Computed values

r²SCAN predicts that the orthorhombic Pb(OH)Cl(101) surface [Pnma] (terminated by Cl over H) has a computed Eg,surf of 3.62 eV.

r2SCAN+SOC predicts that mobile electrons in tetragonal AuInTe₂ [I-42m] has a thermopower S with 1e+18 carriers/cm³ at 900 K of -558 μV K⁻¹, a thermopower S with 1e+19 carriers/cm³ at 900 K of -365 μV K⁻¹, a thermopower S with 1e+20 carriers/cm³ at 900 K of -202 μV K⁻¹ and a thermopower S with 1e+21 carriers/cm³ at 900 K of -80 μV K⁻¹.

Stillinger-Weber (force field) gives rhombohedral Cd₃ZnS₄ [R3m] a cell volume per atom of 23.4 Å³ per atom.

PBEsol predicts that rhombohedral CdHg₃ZnS₅ [R3m] (under an applied pressure of 1.5 GPa) has a cell volume per atom of 23.4 Å³ per atom.

r2SCAN+rVV10 predicts that triclinic C₁₁H₁₂ClNO₄ [P-1] has a Pugh's ductility index (B/G) of 2.83, a longitudinal speed of sound of 4.03 km/s, a vt of 1.98 km/s, a mean acoustic wave velocity of 2.22 km/s, a Debye temperature θD of 314 K and a glass limit of κ_lat of 1.0 W/mK.

LDA predicts that tetragonal CuNi₂Co₃ [P4/mmm] (fixed PtNi₂Co₃ cell) has a computed electronic band gap of 0.00 eV.

r2SCAN+rVV10 predicts that a-Sn–Si–Te (7 at.% Sn, 34 at.% Si and 59 at.% Te) (remark: a learned potential made the glass) has a dens. of 4.540 g/cc, an E of 21.886 GPa, an average coordination number of 2.820, a bond length averaged over all bonds of 2.589 Å and a ΔEf of 0.001 eV atom⁻¹.

r2SCAN+SOC gives α-HgI₂ an intrinsic conductivity per unit relaxation time (σ/τ) at T = 600 K of 2.3e-05 ×10¹⁸ per Ω m s and an intrinsic conductivity per unit relaxation time (σ/τ) at T = 900 K of 0.0023 ×10¹⁸ per Ω m s.

r2SCAN with HSE06 band edges gives the Ag₃In/SiGe (110) interface (remark: this method failed its lab check) an electron barrier height of 0.85 eV and a hole barrier height of 0.18 eV.

r2SCAN+U and HSE06 gives orthorhombic Sr₄FeRuO₈ [Cmmm] a position of the strongest infrared absorption band of 357 1/cm, an infrared intensity IIR of the strongest IR-active phonon of 2361 km/mol, a sum of infrared (IR) band intensities of 15673 km/mol and a highest polar longitudinal optical phonon frequency of 756 1/cm.

r2SCAN+rVV10 predicts that monoclinic Zr₅Mo₁₁TcSbO₄₈ [Cm] has a crystallographic density Dx of 4.13 g/cc, an energy above the lowest-energy combination of other phases of 52 meV atom⁻¹ and a crystal binding energy relative to isolated atoms of 6.05 eV atom⁻¹.

r2SCAN with HSE06's shift predicts that a-Ge–As–Se (41 at.% Ge, 25 at.% As and 34 at.% Se) (remark: a learned potential made the glass; this method failed a lab check: Tauc gap, between like materials) has a computed Tauc optical gap of 0.752 eV.